Na₄HgAs₂ (No. 166)
functional: r2SCAN+rVV10
volume of the unit cell (hexagonal axes): 579.6 Å³
number of formula units Z: 3

CrFe5Zn2 (I4/mmm)
functional: DFT (PBEsol)
remark: doubtful
cell volume V (Z = 2): 178.0 Å³
volume per atom: 11.13 Å³

AgAlO2 (Pna21)
functional: r2SCAN meta-GGA
unit cell volume (16 atoms): 203.7 Å³

Mn₄CuAl₅ (No. 123)
functional: DFT (PBEsol)
unit cell volume: 127.4 Å³
number of atoms in the cell: 10

gallium fluoride (No. 182)
functional: r2SCAN+U
unit-cell volume (8 atoms): 86.72 Å³

thortveitite-type Sc2Ge2O7 (C2/m)
functional: r2SCAN meta-GGA
unit cell volume (Z = 2): 276.2 Å³
volume per atom: 12.55 Å³

Au₅Cl₄Br (No. 139)
functional: DFT (PBE)
remark: doubtful: it relaxed to a cell whose proportions differ from the given one's by over 8%
conventional cell volume: 471.2 Å³
number of formula units Z: 2
volume per atom: 23.56 Å³

Ra2OSe (Pmmn)
functional: r2SCAN meta-GGA
volume of the conventional unit cell: 260.1 Å³
number of atoms in the cell: 8

Ti₆PdSe₂ (No. 189)
functional: r2SCAN meta-GGA
cell volume V (Z = 1): 146.0 Å³

BeAg2TiS4 (I-42m)
functional: PBEsol+U
cell volume (16 atoms): 314.7 Å³
volume per atom: 19.67 Å³

AuCu₃ (No. 139)
functional: EAM (force field)
volume of the unit cell: 104.3 Å³
number of atoms in the cell: 8

MgPtIn (No. 62)
functional: r2SCAN meta-GGA
unit cell volume: 229.8 Å³
number of atoms in the cell: 12